Simulation summary

Compound, Space group, Functional, Result
RuTiBaO6, P-31c, DFT (r2SCAN), volume of the unit cell 265.5 Å³; number of atoms in the cell 18; volume per atom 14.75 Å³
Li7Ge2, Cmmm, rev-vdW-DF2, volume of the unit cell (36 atoms) 567.2 Å³
Al3Ga3Y2N8, Pm, PET-OMat-S (machine-learned potential), volume of the unit cell 205.7 Å³; number of formula units Z 1; volume per atom 12.86 Å³
Mo2Si, P-3m1, DFT (LDA), volume of the unit cell (Z = 1) 42.59 Å³
Ni5FeTi6, P2/m, DFT (r2SCAN), volume of the unit cell (12 atoms) 160.1 Å³; volume per atom 13.34 Å³
SnPb3Se4, I4/mmm, DFT (r2SCAN), volume of the unit cell (Z = 2) 463.4 Å³
VScO2Cl2, Pmm2, r2SCAN+U+rVV10, volume of the unit cell (6 atoms) 104.5 Å³
SnZn3Pd4Ba2, P-4m2, DFT (r2SCAN), volume of the unit cell 218.3 Å³; number of formula units Z 1
Ti8MoWIr6, I4/mmm, DFT (r2SCAN), volume of the unit cell 484.3 Å³; number of formula units Z 2; volume per atom 15.14 Å³
Al3Cu4Ag3, P3m1, EAM (force field), volume of the unit cell (Z = 1) 150.8 Å³; volume per atom 15.08 Å³
SrAl4, I4/mmm, rev-vdW-DF2+U, volume of the unit cell 221.4 Å³; number of atoms in the cell 10; volume per atom 22.14 Å³
ordered In0.5GaAl0.5O3, Cm, MACE-MPA-0+D3(BJ) (machine-learned potential), volume of the unit cell (20 atoms) 229.7 Å³; volume per atom 11.49 Å³
stannite Cu2HgGeTe4, I-42m, HISS, volume of the unit cell 454.9 Å³; number of formula units Z 2; volume per atom 28.43 Å³
SrGd2O4, Pnma, PBE+U, volume of the unit cell 436.5 Å³; number of formula units Z 4; volume per atom 15.59 Å³
Rh3Mn2Li, P4/mmm, PET-OMat-S (machine-learned potential), volume of the unit cell (Z = 1) 79.26 Å³
Y2SeS2, Pnma, HSE06+D3, volume of the unit cell (Z = 4) 426.2 Å³
In2SeS4, I4/m, PET-OMat-S (machine-learned potential), volume of the unit cell (Z = 2) 367.4 Å³; volume per atom 26.24 Å³
Bi2Ru3Zr2, R3m, DFT (r2SCAN), volume of the unit cell (hexagonal axes) 405.5 Å³; number of formula units Z 3
ZnBe15O16, R3m, DFT (r2SCAN), volume of the unit cell (hexagonal axes) 682.6 Å³; number of atoms in the cell 96; volume per atom 7.110 Å³
BiInS2, P-6m2, DFT (PBE), volume of the unit cell (4 atoms) 122.3 Å³
eta-trimanganese dinitride, I4/mmm, DFT (r2SCAN), volume of the unit cell (Z = 2) 105.8 Å³
rosiaite-type lead metaantimonate, -, MACE-MPA-0 (machine-learned potential), volume of the unit cell 137.6 Å³; number of atoms in the cell 9; volume per atom 15.29 Å³
Ce4CuPt3In2, Amm2, DFT (PBEsol), volume of the unit cell (Z = 2) 440.8 Å³
AlSr3Si3, C2/m, DFT (r2SCAN), volume of the unit cell 734.2 Å³; number of atoms in the cell 28; volume per atom 26.22 Å³
tellurium (Te), I4/mmm, r2SCAN+D4, volume of the unit cell 70.26 Å³; number of atoms in the cell 2
Mn5YGe3, Cmcm, DFT (r2SCAN), volume of the unit cell (36 atoms) 622.4 Å³
CsTaN2, I-42d, DFT (PBE), volume of the unit cell 349.4 Å³; number of atoms in the cell 16; volume per atom 21.84 Å³
YZnSi, P-62m, DFT (PBE), volume of the unit cell 172.9 Å³; number of atoms in the cell 9; volume per atom 19.21 Å³
Al3Co5Ti3, Imm2, DFT (PBE), volume of the unit cell (Z = 2) 287.5 Å³; volume per atom 13.07 Å³
AlGaPSb, Cc, hybrid DFT (HSE06), volume of the unit cell 390.0 Å³; number of formula units Z 4
CrNbN2, Pmm2, DFT (PBE), volume of the unit cell (Z = 1) 38.46 Å³
Cs2AcPu3O12, C2/m, r2SCAN+U, volume of the unit cell (36 atoms) 639.7 Å³; volume per atom 17.77 Å³